(021)-oriented K2PdSb2 surface (Cmcm) / r2SCAN+rVV10 / specific surface energy 0.5 J/m2
(010)-oriented ordered Ga0.5Al0.5P surface (Pmc21) / r2SCAN meta-GGA / specific surface energy 0.8 J/m2
CaAg5In (I-4m2), (211) surface / r2SCAN meta-GGA / specific surface energy 0.9 J/m2
(101)-oriented AgSn2Te3 surface (P4/mmm) / r2SCAN meta-GGA (remark: perhaps lowered by a distortion) / specific surface energy 0.2 J/m2
MnFeAl12 (Amm2), (110) surface / r2SCAN meta-GGA / specific surface energy 1.3 J/m2
Sr2Ca3Sb4 (P21/c), (010) surface, ending in Sr over Ca / r2SCAN+rVV10 / specific surface energy 0.7 J/m2
U8TiMo2Ru (Pmmm), (001) surface / DFT-LDA / specific surface energy 2.5 J/m2
(51-1)-oriented Fe2Pd5 surface (C2/c) / r2SCAN meta-GGA / specific surface energy 1.7 J/m2
(101)-oriented MnCoAl2 surface (I4/mmm) / r2SCAN meta-GGA / specific surface energy 1.9 J/m2
ThGe (Fm-3m), (100) surface / r2SCAN meta-GGA / specific surface energy 0.9 J/m2
(21-30)-oriented MgTa2N3 surface (P63/mcm) / r2SCAN meta-GGA / specific surface energy 2.5 J/m2
(001)-oriented CaCuP2O7 surface (P21/c), terminated by a half layer of O over P, O, O, a half layer of O and Cu / r2SCAN meta-GGA / specific surface energy 0.9 J/m2